First-principles data

Within r2SCAN+SOC, Cs2NbSeBr5 (space group I4mm, No. 107) is found to have a valence-band spin splitting of 0.00 meV and a conduction-band spin splitting of 0.00 meV. Cs3Ge2Br3Cl4 (space group Imm2, No. 44) was studied in r2SCAN+SOC, where its valence-band spin splitting equals 1 meV, its valence-band linear Rashba/Dresselhaus spin-splitting coefficient equals 0.28 eV Å, its conduction-band spin splitting equals 1 meV and its conduction-band spin-splitting coefficient α equals 0.29 eV Å.